Computed values

Formula  Symmetry  Functional  Energy above hull (E_hull) [meV atom⁻¹]  Cohesive energy [eV/atom]  N(EF) [per eV per atom]  Band value of the electronic specific heat coefficient [mJ/(mol K²)]  D_calc [g/cm3]  Formation energy E_f calculated with spin–orbit coupling (SOC) [eV/atom]
YPdPt  Cmcm  r2SCAN  41  5.69  0.29  2.04  11.41  -1.037